We ran r²SCAN on Sc4RuTe (P2_1/m, monoclinic) and found that its unit cell volume (12 atoms) is 265.1 Å³ and its volume per atom is 22.09 Å³. When Ta2CrB6 (P6/mmm, hexagonal) is calculated with r²SCAN, the cell volume is 78.75 Å³ and the number of atoms in the cell is 9. When CsRb2CoO4 (I-4m2, tetragonal) is calculated with GGA-PBEsol, the cell volume is 320.8 Å³ and the number of formula units Z is 2. We ran PET-OMAD-S (machine-learned potential) on zinc-blende GeC (F-43m) and found that its cell volume (8 atoms) is 95.08 Å³. We ran PET-MAD-S 1.6 (machine-learned potential) on Al4La (I4/mmm, tetragonal) and found that its unit cell volume is 209.7 Å³ and its number of formula units Z is 2. We ran LAK on LiZn4P3 (R3m) and found that its unit cell volume (hexagonal axes) is 432.5 Å³ and its number of atoms in the cell is 24. We ran r²SCAN on LaAgO3 (Pm-3m, cubic) and found that its conventional cell volume (Z = 1) is 66.93 Å³. We ran PET-OMAD-S (machine-learned potential) on AgBGeO4 (I-4, tetragonal) and found that its unit cell volume (14 atoms) is 161.3 Å³. We ran r²SCAN on Ni4S (P-42_1c, tetragonal) and found that its unit cell volume is 108.9 Å³ and its number of formula units Z is 2. When Ga3AlS6 (Cm) is calculated with SevenNet-0 (machine-learned potential), the cell volume V is 391.9 Å³ and the number of atoms in the cell is 20. When NiSi9 (Cmcm, orthorhombic) is calculated with r²SCAN, the volume of the conventional unit cell is 750.8 Å³ and the number of formula units Z is 4. We ran r²SCAN on Y5Fe2Te2 (Cmcm) and found that its volume of the conventional unit cell (Z = 4) is 926.3 Å³ and its volume per atom is 25.73 Å³. We ran rigid-ion Morse (force field) on SnSi3O8 (C2) and found that its unit-cell volume is 354.5 Å³, its number of formula units Z is 2 and its volume per atom is 14.77 Å³. When TiSi3O8 (Cmmm) is calculated with GGA-PBEsol, the volume of the unit cell (Z = 2) is 203.4 Å³. When Mg2ZnS3 (P6_3/mcm, hexagonal) is calculated with GGA-PBEsol, the volume of the unit cell is 221.7 Å³ and the number of atoms in the cell is 12. When Nb2VMo (F-43m, cubic) is calculated with PET-OMat-S (machine-learned potential), the unit-cell volume is 262.4 Å³ and the number of formula units Z is 4. We ran PBEsol+D3 on Mg2CdZnTe4 (I-42m) and found that its unit cell volume (32 atoms) is 998.9 Å³. When Ba3Yb2O5Te (P4/mmm) is calculated with r²SCAN, the cell volume V (11 atoms) is 225.8 Å³. We ran GGA-PBE on MgNb2Se6 (P42/mnm) and found that its volume of the unit cell is 446.4 Å³ and its number of atoms in the cell is 18. We ran PET-OMat-S (machine-learned potential) on MnFeCo2B2 (Fmm2) and found that its unit-cell volume is 211.1 Å³ and its number of formula units Z is 4. We ran r²SCAN on BaSe2S (P2_1, monoclinic) and found that its volume of the conventional unit cell is 220.3 Å³ and its number of atoms in the cell is 8. We ran r²SCAN on palladium (Pd) and found that its cell volume (4 atoms) is 59.95 Å³. We ran GGA-PBEsol on Mo3Co2Cu3 (R32, rhombohedral) and found that its unit-cell volume (hexagonal axes) is 308.0 Å³, its number of atoms in the cell is 24 and its volume per atom is 12.83 Å³. When Rb3NbTe4 (I-43m, cubic) is calculated with r²SCAN, the volume of the conventional unit cell is 697.0 Å³ and the number of atoms in the cell is 16.